Mg$_{16}$CdAl$_{12}$ [I-43m] by DFT-r2SCAN -> volume of the conventional unit cell (Z = 2) 1144 Å³
BaCu2O2 [I41/amd] by DFT-HSE06 -> conventional cell volume 332.6 Å³, number of atoms in the cell 20